[r2SCAN meta-GGA] ZrInBa2O6 (No. 123): bare Drude plasma energy = 1.94 eV, minimum unscreened ħω_p over polarizations = 1.85 eV, lowest plasmon energy = 1.55 eV, width of the transparency window above the plasmon = 3.86 eV, solar absorptance at zero transmittance = 77 %, visible transmittance T_vis at a film thickness of 10 nm = 98 %
[r2SCAN meta-GGA] La2Ni3 (Cmce): bare Drude plasma energy = 2.89 eV, minimum unscreened ħω_p over polarizations = 2.70 eV, lowest plasmon energy = 9.24 eV, plasmonic FOM (−Re ε/Im ε) at 633 nm = 0.11, solar absorptance at zero transmittance = 40 %, visible transmittance T_vis at a film thickness of 10 nm = 19 %
[r2SCAN meta-GGA] PdAgAl2 (Fm-3m): bare Drude plasma energy = 7.70 eV, lowest plasmon energy = 16.38 eV, solar absorptance at zero transmittance = 34 %, visible transmittance T_vis at a film thickness of 10 nm = 23 %, average imaginary part of the interband relative permittivity (800–2500 nm) = 1.4
[r2SCAN meta-GGA] IrRhRuNb (No. 47): bare Drude plasma energy = 6.30 eV, minimum unscreened ħω_p over polarizations = 5.80 eV, lowest plasmon energy = 9.88 eV, solar absorptance at zero transmittance = 34 %, visible transmittance T_vis at a film thickness of 10 nm = 8 %, hyperbolic bandwidth = 0.00 eV